Calculated properties

Calculations on Ge₅Si₁₁ [Pm, no. 6] with Tersoff (force field) yield a cell volume V of 332.7 Å³ and a number of atoms in the cell of 16.
With r2SCAN, we obtain for In₇Au₈PbSe₁₆ [P4̄, no. 81] a cell volume V (Z = 2) of 1872 Å³.
With r2SCAN, we obtain for Ga2GeTe [I-42d] a conventional cell volume of 424.2 Å³ and a number of atoms in the cell of 16.
Calculations on TiV7 [R-3m] with r2SCAN yield a volume of the conventional unit cell (hexagonal axes) of 676.3 Å³, a number of formula units Z of 6 and a volume per atom of 14.09 Å³.
With HSE06, we obtain for copper(II) hexafluorotitanate [P1̄, no. 2] a unit cell volume of 113.6 Å³ and a number of atoms in the cell of 8.
With PBEsol, we obtain for Al₇Ti₃ [C2/m, no. 12] a volume of the unit cell of 311.6 Å³, a number of atoms in the cell of 20 and a volume per atom of 15.58 Å³.
With MACE-MPA-0 (machine-learned potential), we obtain for TaLuN₂O [Pmc2₁, no. 26] a volume of the unit cell (10 atoms) of 128.3 Å³.
Calculations on B2 YRh with SCAN yield a volume of the conventional unit cell (2 atoms) of 39.64 Å³.
Calculations on Pt₂Fe [I4/mmm, no. 139] with r2SCAN+rVV10 yield a unit cell volume (Z = 2) of 85.38 Å³.
Calculations on Ga₃NBi₂ [P4/mmm, no. 123] with r2SCAN yield a cell volume V of 124.5 Å³ and a number of formula units Z of 1.
With r2SCAN+rVV10, we obtain for SrSn2ICl5 [Ama2] a unit cell volume (Z = 4) of 1017 Å³.
With WC, we obtain for LuLiC₂O₆ [R3̄, no. 148] a conventional cell volume (hexagonal axes) of 308.7 Å³ and a number of atoms in the cell of 30.
With r2SCAN, we obtain for TaReS [P4/nmm] a volume of the unit cell (6 atoms) of 104.9 Å³.
Calculations on LiKTe [P4/nmm, no. 129] with r2SCAN+rVV10 yield a unit cell volume of 176.5 Å³ and a number of atoms in the cell of 6.
Calculations on AgRb₂AsF₆ [Fm3̄m, no. 225] with N12 yield a volume of the conventional unit cell (Z = 4) of 693.6 Å³.
Calculations on TiTa2Nb3 [P4/mmm] with PBEsol yield a conventional cell volume (6 atoms) of 104.2 Å³.
Calculations on PaV3O6 [R3] with r2SCAN+U yield a unit cell volume (hexagonal axes, 30 atoms) of 351.6 Å³.
With vdW-DF3-opt2, we obtain for SiO2 [Ibam] a cell volume V (Z = 12) of 459.3 Å³.
Calculations on LiNbO3-type manganese metatitanate with PBE+U yield a conventional cell volume (hexagonal axes) of 334.8 Å³ and a number of atoms in the cell of 30.
With r2SCAN, we obtain for Ir₂Si [Pnma, no. 62] a unit cell volume of 161.4 Å³ and a number of formula units Z of 4.
With r2SCAN, we obtain for ZrNb3Fe8 [P3m1] a unit cell volume (Z = 1) of 168.4 Å³.
With PET-OMAD-S (machine-learned potential), we obtain for AuAg₂Pt₂Ba [Cccm, no. 66] a unit-cell volume of 487.9 Å³ and a number of formula units Z of 4.
Calculations on Hf2Ni3Si8 [Amm2] with r2SCAN yield a volume of the unit cell (Z = 2) of 369.2 Å³.
With r2SCAN, we obtain for zinc-blende TaN [F-43m] a volume of the conventional unit cell (8 atoms) of 106.5 Å³.